First-principles data

DFT-r2SCAN run on full-Heusler BiPd2Y finished: number of electrons in occupied 4d states per Y atom = 2.0, yttrium 4d band centre (filled states only, Fermi level at zero) = -2.97 eV, number of electrons in occupied 4d states per Pd atom = 9.4, palladium 4d band centre (filled states only, Fermi level at zero) = -3.13 eV, number of electrons in occupied 6s states per Bi atom = 1.7, bismuth 6s band centre (filled states only, Fermi level at zero) = -11.50 eV
r²SCAN+rVV10 run on LuPoBr (Pmmn) finished: number of electrons in occupied 5d states per Lu atom = 1.9, number of electrons in occupied 4f states per Lu atom = 14, centroid of the occupied Lu 4f PDOS (E_VBM = 0) = -5.74 eV, number of electrons in occupied 6p states per Po atom = 4.5, centroid of the occupied Po 6p PDOS (E_VBM = 0) = -2.31 eV, number of electrons in occupied 4p states per Br atom = 5.3
r²SCAN+rVV10 run on GdCl3 (Cmcm) finished: number of electrons in occupied 5d states per Gd atom = 1.6, number of electrons in occupied 4f states per Gd atom = 7.1, centroid of the occupied Gd 4f PDOS (E_VBM = 0) = -3.68 eV, number of electrons in occupied 3p states per Cl atom = 5.4, centroid of the occupied Cl 3p PDOS (E_VBM = 0) = -1.81 eV
DFT-r2SCAN run on HfLa2O5 (C2/c) finished: number of electrons in occupied 5d states per La atom = 1.1, centroid of the occupied La 5d PDOS (E_VBM = 0) = -2.19 eV, number of electrons in occupied 4f states per La atom = 0.2, centroid of the occupied La 4f PDOS (E_VBM = 0) = -1.25 eV, number of electrons in occupied 5d states per Hf atom = 1.7, centroid of the occupied Hf 5d PDOS (E_VBM = 0) = -2.59 eV